DFT results

Formula; Symmetry; Method; Result; measured
AgAlC6Cs2; Imm2; a learned potential, harmonic, on a structure that the potential relaxed and DFT didn't; "MLIP ratio of the top to the bottom of the first phonon gap (1 if gapless) 1.08; ZPE (MLIP) 78.7 meV atom⁻¹; vibrational entropy at 298 K from a machine-learning potential 296 J/(mol K)"; -
B2 HgLu; -; PBEsol; "coefficient of linear expansion at 300 K averaged over the three principal axes 13.13 10⁻⁶/K; Grüneisen parameter at 300 K 1.788; heat capacity at constant pressure (300 K) 51.38 J/(mol K); entropy (298.15 K) 106.22 J/(mol K)"; -
BaReO3Cl3; Cm; a learned potential, harmonic, on a structure that the potential relaxed and DFT didn't; "MLIP ratio of the top to the bottom of the first phonon gap (1 if gapless) 1.15; ZPE (MLIP) 51.0 meV atom⁻¹; vibrational entropy at 298 K from a machine-learning potential 249.6 J/(mol K)"; -
NZr3; P6_3/mmc; PET-OMAD, quasi-harmonic to first order, at constant pressure (on a structure that the potential relaxed and DFT didn't); heat capacity at constant pressure at 300 K by a learned potential 88.0 J/(mol K); -
Hg3Tl4; I-43d; PBEsol, quasi-harmonic to first order, at constant pressure, with the electrons' part, if any; Cp at 300 K (PBEsol) 188.3 J/(mol K); -
AlLiO4Si; I-4; a learned potential, harmonic, at constant volume, on a structure that the potential relaxed and DFT didn't; constant-volume heat capacity CV at 298 K (MLIP, harmonic approximation) 109.2 J/(mol K); AlLiO4Si (β-eucryptite): heat capacity = 113.3 J/(mol K) (298 K)
AsCs2K; P6_3/mmc; self-consistent phonons (a learned potential corrected by r2SCAN+rVV10, on DFT's structure as the potential relaxed it when warm); "lowest temperature of dynamical stability from SCPH with an r2SCAN-corrected MLIP 0.0 K; SCPH static frequency of the lowest cell-doubling phonon at 600 K with an r2SCAN-corrected MLIP 18 cm^-1; static-limit frequency of the softest q = 0 optical phonon at 600 K from SCPH with a machine-learned force field corrected to r²SCAN 35 cm^-1; static frequency of the softest supercell mode at 600 K from SCPH with an r2SCAN-corrected MLIP 17 cm^-1; SCPH phonon entropy Sph(600 K) from an ML potential with an r²SCAN correction 287.6 J/(mol K); vibrational contribution to the free energy at 600 K by SCPH with an interatomic potential corrected to the r2SCAN level -290.9 meV atom⁻¹"; -
LiMgRhSn; F-43m; PET-OMAD-S (machine-learned potential); "wavenumber of the lowest-lying optical phonon at the Brillouin zone centre (negative if imaginary) 146.9 cm^-1; coefficient of linear expansion at 300 K averaged over the three principal axes 14.57 10⁻⁶/K; Grüneisen parameter at 300 K 1.695; heat capacity at constant pressure (300 K) 92.60 J/(mol K); entropy (298.15 K) 120.44 J/(mol K)"; -
Pd5Ga3; Cmmm; PBEsol, quasi-harmonic to first order, at constant pressure, with the electrons' part, if any; Cp at 300 K (PBEsol) 199.2 J/(mol K); -
cubic antiperovskite BiNSr3; -; PBEsol; "coefficient of linear expansion at 300 K averaged over the three principal axes 13.55 10⁻⁶/K; Grüneisen parameter at 300 K 1.374; heat capacity at constant pressure (300 K) 120.20 J/(mol K); entropy (298.15 K) 201.85 J/(mol K)"; -
BBeNb; P-6m2; PBEsol, harmonic; "upper bound over lower bound of the lowest phononic bandgap from DFT-PBEsol (taken as 1 without a gap) 1.46; zero-point vibrational energy calculated with PBEsol 91.2 meV atom⁻¹; vibrational entropy at 298 K (PBEsol) 36.6 J/(mol K); isochoric heat capacity at T = 298 K from harmonic lattice dynamics (DFT-PBEsol) 47.7 J/(mol K)"; -
delafossite CuInO2; R-3m; PBEsol; entropy (298.15 K) 97.00 J/(mol K); -